DFT results

DFT-r2SCAN predicts that ScTiNb [P4/nmm] has a compression modulus of 87 GPa.

r²SCAN+U gives Ni3Mn2GeO8 [R3m] a maximum local moment m_max of 3.68 μB, a saturation magnetic polarisation Js of 0.16 T and a lowest energy among non-FM spin configurations, referenced to FM of -54 meV per magnetic atom.

DFT-r2SCAN predicts that HgAlSI [P3m1] (remark: doubtful: differences from other cells or methods may come from unequal k-meshes, smearings or other settings) has a mean high-frequency relative permittivity of 4.998.

DFT-r2SCAN predicts that Ir-193 Mossbauer data on Rh2IrZn [Cm] has an isomer shift at Ir nuclei with respect to a metallic Ir absorber of 0.49 mm/s.

MACE-MPA-0 (machine-learned potential) predicts that InAl2As3 [I-4m2] has a lowest optical-branch frequency at the BZ center (negative for an imaginary mode) of 69.27 cm-1.

PBEsol+DMFT at 600 K with a fixed double counting gives V3Co2Ru6Zn [P-3m1] (double counting: fixed, bands: pbesol, kelvin: 600) a DMFT magnetic-ion character of the band-edge states (lesser of the two edge values, 0 if there is no gap or a broad band defines it) of 0.00 %.

HSE06+SOC predicts that hole carriers in La6BO6N3 [Cmcm] has a Seebeck coefficient (1e+18 cm⁻³ doping, 900 K) of 729 μV K⁻¹, a Seebeck coefficient (1e+19 cm⁻³ doping, 900 K) of 530 μV K⁻¹, a Seebeck coefficient (1e+20 cm⁻³ doping, 900 K) of 331 μV K⁻¹ and a Seebeck coefficient (1e+21 cm⁻³ doping, 900 K) of 122 μV K⁻¹.

r²SCAN+rVV10 gives La6Co2Ni [P-31m] a first-neighbor distance r(La–Co) of 2.74 Å and a first-neighbor distance r(La–Ni) of 2.81 Å.